Simulation summary

compound	symmetry	system	method	remark	result	expt.
Sr2PdZn3Ge4	P-4m2	-	r2SCAN	-	Fermi-level DOS projected onto Sr 4d orbitals (per eV per Sr atom) 0.29; Fermi-level DOS projected onto Pd 4d orbitals (per eV per Pd atom) 0.34; Fermi-level DOS projected onto Zn 3d orbitals (per eV per Zn atom) 0.015; Fermi-level DOS projected onto Ge 4s orbitals (per eV per Ge atom) 0.044; Fermi-level DOS projected onto Ge 4p orbitals (per eV per Ge atom) 0.43	-
tetragonal SnF4(001) covered by monoclinic HfTe3(001)	-	-	r2SCAN+rVV10	-	minimum atom–atom distance between film and substrate 3.22 angstrom; interfacial dipole shift -2.20 eV	-
RbAgCaCl4	P21/m	-	r2SCAN+rVV10	-	electron effective mass at 21° from [10−1] 0.52 m_0; effective electron mass m*_e (⊥ to that direction) 0.48 m_0	-
CuGaTeS	I2_12_12_1	-	HSEsol	-	computed lowest direct bandgap 1.36 eV; bandgap calculated with spin–orbit coupling (SOC) 1.22 eV; mass per unit volume 5.46 g/cc; formation energy ΔE_cp relative to the most competing phases 63 meV atom⁻¹	-
L12 FePd3	-	-	HSE06+D3	-	site-resolved spin magnetic moment of Fe 3.81 μ_B; site-resolved spin magnetic moment of Pd 0.37 μ_B	ordered moment 2.86 μB (for Fe, ordered alloy, neutron diffraction), ordered moment 0.51 μB (Cu3Au type, for Pd, ordered state)
double perovskite Sr2CrSbO6	C2/m	-	r2SCAN+U and HSE06	-	ε_s 15.8	-
Ti3NbAl2N2	P3m1	-	r2SCAN	-	closest Ti–N contact distance 2.06 angstrom; closest Nb–N contact distance 2.19 angstrom; closest Ti–Al contact distance 2.82 angstrom	-
NbAl	P2_13	-	PBEsol	-	computed electronic band gap 0.00 eV	-
KSc2F7	Cmmm	point defect Sc_{i}	r2SCAN with HSE06 band edges	further charges may be stable	transition level ε(3+/2+) measured from the VBM 5.99 eV; transition level ε(3+/2+) measured down from the CBM 2.35 eV; transition level ε(2+/+) measured from the VBM 7.42 eV; transition level ε(2+/+) measured down from the CBM 0.92 eV	-
monoclinic ZrSe3(001) covered by trigonal GeO2(10-10)	-	-	r2SCAN+rVV10	-	separation work 0.229 J/m2; minimum atom–atom distance between film and substrate 3.24 angstrom; interfacial dipole shift 0.0129 eV	-
CaSmPt2	Amm2	-	r2SCAN	-	formation energy per atom -1.15 eV atom⁻¹	-
Zr4NbNi5Sn5	R3m	-	r2SCAN	-	interband contribution to ε_2 at 0.5 eV 8.1; interband contribution to ε_2 at 0.75 eV 3.3; interband contribution to ε_2 at 1 eV 0.66; interband contribution to ε_2 at 1.25 eV 1.3; interband contribution to ε_2 at 1.5 eV 7.5; interband contribution to ε_2 at 2 eV 23	-
Ho2SiO4Se	Pbcm	calculated at 300 K	r2SCAN	-	frequency at 50% cumulative lattice thermal conductivity for 100 nm grains 72 cm⁻¹; frequency at 90% cumulative lattice thermal conductivity for 100 nm grains 318 cm⁻¹	-
CdHg5Te6	P3m1	-	B1WC	-	computed electronic gap between occupied and empty levels 0.000 eV	-
Ti6AuIn	Pm-3	-	PBEsol with the coupling to phonons	-	linear specific heat coefficient 37.30 mJ/(mol K²)	-
rock-salt NaH(100) covered by rhombohedral YOF(0001)	-	-	r2SCAN+rVV10	-	separation work 0.46 J/m2; minimum atom–atom distance between film and substrate 2.25 angstrom; interfacial dipole shift 0.59 eV	-